tetragonal GaLaSc2 [P4/mmm] by r2SCAN → formation energy -0.30 eV per atom
YNiAs [P-6m2] by r2SCAN → formation energy -1.17 eV per atom
tetragonal AsCaK [P4/nmm], neutral potassium vacancy (VK), 24-atom supercell, referenced to the pure elements by AM05 (remark: doubtful: it includes the strain energy of another functional's geometry) → formation energy 2.15 eV
monoclinic Ba2Cm(BO3)2Cl [P21/m] by r2SCAN → mean Bader basin volume (Ba) 25.5 Å³, mean Bader basin volume (Cm) 17.0 Å³, mean Bader basin volume (B) 1.7 Å³, mean Bader basin volume (O) 15.9 Å³, mean Bader basin volume (Cl) 33.3 Å³
orthorhombic Mg2O3V [Immm], uniaxial [010] strain of -2% by HSE06 → calculated band gap 3.30 eV
tetragonal Nd4O11Re2 [P42/n] by HSE06 (remark: 4f levels left out) → calculated band gap 1.64 eV
orthorhombic Al5As3Se3 [Pmm2] by r2SCAN → density 3.75 g/cm³, energy above competing phases 6 meV/atom, cohesive energy 3.90 eV/atom
NbRhIrCu [F-43m] by r2SCAN → formation energy -0.40 eV per atom
monoclinic Br5CaFeTl [C2/c] by r2SCAN+U+rVV10 → net magnetic moment 0.00 μB per atom
monoclinic Na2O9SrV3 [P21/c] by HSE06 → sizes of the largest moments within atomic spheres (V) 0.69 μB
wurtzite AlN [P63mc], C on N's site next to a vacancy of Al by r2SCAN (remark: C_N–v_Al can rearrange into a lower defect; v_Al can rearrange into a lower defect) → binding energy (positive if they attract) (C_N(-1) + v_Al(-1) → C_N–v_Al(-2)) 0.55 eV, binding energy (positive if they attract) (C_N(-1) + v_Al(-2) → C_N–v_Al(-3)) -0.16 eV
monoclinic CrLiO7P2 [P21], absolute temperature 600 K by r2SCAN+U → frequency below which heat is carried in 100 nm grains (50%) 72 cm-1, frequency below which heat is carried in 100 nm grains (90%) 229 cm-1
cubic Co3NPd [Pm-3m] by r2SCAN → net magnetic moment 1.13 μB per atom
monoclinic Ag2Br3ClHg [Cm] by r2SCAN+rVV10 shifted to the HSE06 gap → calculated onset above band gap 0.66 eV, onset of direct absorption at 10 per μm 3.07 eV, direct absorption at 589 nm 0.15 per μm, efficiency of an ideal solar cell 0.5 μm thick by direct absorption 10.9 %
cubic Ba2MnO6U [Fm-3m], (210)-oriented surface, terminated by O (out of MnUO4) over Ba2O (out of Ba2O2) and MnUO4, from the bulk band edges by r2SCAN+U → surface electron affinity 2.55 eV
orthorhombic InTh2Zn2 [Cmmm] by r2SCAN → permittivity at 633 nm (ε1) -11, permittivity at 633 nm (ε2) 34
monoclinic KOTl [C2/m] by r2SCAN shifted to the HSE06 gap → refractive index at long wavelengths 2.19, electronic permittivity 4.81, refractive index at 589 nm 2.39, birefringence at long wavelengths 0.069, birefringence at 589 nm 0.045, onset of direct absorption at 1 per μm 2.55 eV
tetragonal Cs4Se5U [I4] by r2SCAN+rVV10 → highest phonon frequency 235 cm-1, highest longitudinal phonon frequency at gamma 235 cm-1, mean phonon frequency 92 cm-1, Debye temperature of the mean phonon frequency 177 K, widest phonon gap 46 cm-1, zero point energy 17.1 meV/atom
tetragonal Ge3N4O3Y2 [P-421m] by HSEsol → calculated band gap 3.69 eV
orthorhombic CuMgSi [Imm2] by r2SCAN → mean Bader charge (Mg) 1.63 e, mean Bader charge (Cu) -0.75 e, mean Bader charge (Si) -0.88 e
tetragonal AgLa2LiO2Se2 [P-4m2] by r2SCAN → mean electron effective mass 0.37 electron masses
1T-Te2Zr [P-3m1], positive charge carriers (holes) by HSE06 + SOC → Seebeck coefficient at 300 K (doping 1e+18 per cm³) -16 μV/K, Seebeck coefficient at 300 K (doping 1e+19 per cm³) -16 μV/K, Seebeck coefficient at 300 K (doping 1e+20 per cm³) -14 μV/K, Seebeck coefficient at 300 K (doping 1e+21 per cm³) 13 μV/K
GaS [C2/m] by r2SCAN+rVV10 → calculated band gap 2.21 eV [lab value: GaS (phase not stated): band gap = 2.5 eV (indirect, bulk)]
As2Se3 [P-1], N on Se's site, site 2i at 0.32 0.78 0.89 by r2SCAN+rVV10 with HSE06 band edges (remark: further charges may be stable) → transition level above valence band (0/-1) 0.36 eV, transition level below conduction band (0/-1) 1.54 eV
melt-quenched amorphous (SiO2)0.773(Al2O3)0.129(Ta2O5)0.098 by r2SCAN (remark: a learned potential made the glass) → calculated gap with tail states 3.579 eV
orthorhombic AgAuBa4O6 [Cmcm], positive charge carriers (holes) by HSE06 + SOC → Seebeck coefficient at 600 K (doping 1e+18 per cm³) 643 μV/K, Seebeck coefficient at 600 K (doping 1e+19 per cm³) 446 μV/K, Seebeck coefficient at 600 K (doping 1e+20 per cm³) 253 μV/K, Seebeck coefficient at 600 K (doping 1e+21 per cm³) 99 μV/K
monoclinic NO5Pu3 [C2/c] by r2SCAN+U → volume 13.0 Å³ per atom
monoclinic ordered Mg0.25Zn0.5Cd0.25S0.25Te0.75 [Pm] by PET-MAD-S 1.6+D3(BJ) (machine-learned potential) → formation energy -0.77 eV per atom
orthorhombic CrN4Zn3 [Pmn21], absolute temperature 300 K by r2SCAN → lattice thermal conductivity (a) 29 W/(m K), lattice thermal conductivity (b) 27 W/(m K), lattice thermal conductivity (c) 31 W/(m K)
tetragonal Ni4Zn [I4/m] by r2SCAN → permittivity at 633 nm (ε1) -12, permittivity at 633 nm (ε2) 20
tetragonal BFe5Si2 [I4/mcm], (101)-oriented surface by r2SCAN → work function 4.30 eV
I4/mmm TiH2(101) on Fm-3m Rb2O(111) by r2SCAN+rVV10 (remark: this method failed a lab check: work of separation) → work of separation 0.42 J/m²